Co3Al4 in #166 by DFT (r2SCAN) => plasma frequency 3.20 eV, rms Fermi velocity 2.68 ×10⁵ m/s, resistivity times mean free path 15.3 ×10⁻¹⁶ Ω m², lowest plasma frequency 2.48 eV, highest plasma frequency 3.51 eV, resistivity times mean free path along best axis 13.0 ×10⁻¹⁶ Ω m²
Y2PdCuGa4 in Amm2 by DFT (r2SCAN) => plasma frequency 3.32 eV, rms Fermi velocity 5.28 ×10⁵ m/s, resistivity times mean free path 26.1 ×10⁻¹⁶ Ω m², lowest plasma frequency 2.72 eV, highest plasma frequency 3.64 eV, resistivity times mean free path along best axis 21.8 ×10⁻¹⁶ Ω m²